Calculated properties

According to DFT (r2SCAN), PtNi2MnN (space group P4/mmm) has a shear modulus μ of 88.5 GPa, an E-modulus of 233 GPa, a Poisson's ratio of 0.31, a calculated density of 11.2 g cm⁻³, a bulk modulus B of 209 GPa and an AU of 0.14.
At the DFT (r2SCAN) level, MgCa3O4 (space group R-3m) shows a shear modulus μ of 81 GPa and an E-modulus of 201 GPa.
In experiments on Sc2Te3 (hexagonal), the density is 5.29 g/cm³ (298 K). According to r2SCAN+rVV10, Sc2Te3 (space group C2/m) has a shear modulus μ of 28.6 GPa, an E-modulus of 70.2 GPa, a Poisson's ratio of 0.23, a calculated density of 5.29 g cm⁻³, a bulk modulus B of 42.6 GPa and an AU of 0.14.
At the DFT (r2SCAN) level, Sn3InPt2Ba2 (space group Cm) shows a shear modulus μ of 24.3 GPa, an E-modulus of 63.9 GPa, a Poisson's ratio of 0.31, a calculated density of 8.59 g cm⁻³, a bulk modulus B of 54.6 GPa and an AU of 1.0.
At the DFT (r2SCAN) level, MgCa7 (space group I4/mmm) shows a shear modulus μ of 9.8 GPa, an E-modulus of 25.1 GPa, a Poisson's ratio of 0.28, a calculated density of 1.59 g cm⁻³, a bulk modulus B of 19.0 GPa and an AU of 3.8.
At the DFT (r2SCAN) level, HfZr2Cu (space group P4/mmm) shows a shear modulus μ of 50.5 GPa, an E-modulus of 131 GPa, a Poisson's ratio of 0.30, a calculated density of 8.82 g cm⁻³, a bulk modulus B of 111 GPa and an AU of 0.40.
At the DFT (r2SCAN) level, BiGa2Ba5 (space group I4/mcm) shows a shear modulus μ of 13.4 GPa, an E-modulus of 33.5 GPa, a Poisson's ratio of 0.25, a calculated density of 5.17 g cm⁻³, a bulk modulus B of 22.1 GPa and an AU of 0.48.
According to DFT (r2SCAN), Zr3MgC2 (space group P6_3/mmc) has a shear modulus μ of 44.1 GPa, an E-modulus of 117 GPa, a Poisson's ratio of 0.33, a calculated density of 5.18 g cm⁻³, a bulk modulus B of 111 GPa and an AU of 5.3.
According to DFT (r2SCAN), Cu3Ag2O6 (space group P-1) has a shear modulus μ of 19 GPa and an E-modulus of 52 GPa.
According to DFT (r2SCAN), Sc10Ge3Te3 (space group P-62m) has a shear modulus μ of 50 GPa and an E-modulus of 125 GPa.
According to DFT (PBEsol), Sc2O (space group I4_1/amd) has a shear modulus μ of 69 GPa and an E-modulus of 174 GPa.
According to DFT (r2SCAN), Lu2Rh3Al9 (space group Cmcm) has a shear modulus μ of 83 GPa and an E-modulus of 205 GPa.
At the DFT (r2SCAN) level, Sc2HfZr2 (space group Cmcm) shows a shear modulus μ of 31.1 GPa, an E-modulus of 82.0 GPa, a Poisson's ratio of 0.32, a calculated density of 6.34 g cm⁻³, a bulk modulus B of 74.8 GPa and an AU of 1.3.
At the r2SCAN+U level, Mg2MnSc2V3O19P4HF (space group P1) shows a shear modulus μ of 36 GPa and an E-modulus of 93 GPa.
At the r2SCAN+rVV10 level, InN2H5F2 (space group P2_1/c) shows a shear modulus μ of 17.0 GPa, an E-modulus of 45.1 GPa, a Poisson's ratio of 0.33, a calculated density of 3.52 g cm⁻³, a bulk modulus B of 41.3 GPa and an AU of 0.80.
At the DFT (r2SCAN) level, Zn5Pt2Ba5 (space group C2/m) shows a shear modulus μ of 12.6 GPa, an E-modulus of 32.7 GPa, a Poisson's ratio of 0.29, a calculated density of 6.22 g cm⁻³, a bulk modulus B of 25.9 GPa and an AU of 0.27.
At the DFT (r2SCAN) level, Ru2WMg (space group P4/mmm) shows a shear modulus μ of 108 GPa, an E-modulus of 273 GPa, a Poisson's ratio of 0.26, a calculated density of 11.4 g cm⁻³, a bulk modulus B of 186 GPa and an AU of 0.12.
At the DFT (r2SCAN) level, BeRh5Sc2B2 (space group P4/mbm) shows a shear modulus μ of 98.0 GPa, an E-modulus of 254 GPa, a Poisson's ratio of 0.30, a calculated density of 8.43 g cm⁻³, a bulk modulus B of 209 GPa and an AU of 0.11.
At the DFT (r2SCAN) level, Ti4V2Mo (space group R-3m) shows a shear modulus μ of 47.3 GPa, an E-modulus of 126 GPa, a Poisson's ratio of 0.34, a calculated density of 5.77 g cm⁻³, a bulk modulus B of 129 GPa and an AU of 0.18.
According to r2SCAN+rVV10, C16H6CuN8 (space group P-1) has a shear modulus μ of 6.4 GPa, an E-modulus of 16.5 GPa, a Poisson's ratio of 0.29, a calculated density of 1.65 g cm⁻³, a bulk modulus B of 12.7 GPa and an AU of 1.2.
At the r2SCAN+U level, CoPtRuO6 (space group P-31c) shows a shear modulus μ of 65.2 GPa, an E-modulus of 170 GPa, a Poisson's ratio of 0.30, a calculated density of 7.80 g cm⁻³, a bulk modulus B of 140 GPa and an AU of 0.88.
According to DFT (r2SCAN), K2U3O8(TeO3)2 (space group P-1) has a shear modulus μ of 21.6 GPa, an E-modulus of 53.4 GPa, a Poisson's ratio of 0.24, a calculated density of 5.89 g cm⁻³, a bulk modulus B of 26.4 GPa and an AU of 2.9.
When VF2 (P42/mnm) is measured, the density is 3960 kg/m³ (tetragonal). According to r2SCAN+U, rutile-type VF2 has a shear modulus μ of 29.4 GPa, an E-modulus of 80.8 GPa, a Poisson's ratio of 0.37, a calculated density of 3.94 g cm⁻³, a bulk modulus B of 105 GPa and an AU of 5.2.
According to DFT (r2SCAN), AgAsSe (space group Pnma) has a shear modulus μ of 10.6 GPa and an E-modulus of 30 GPa.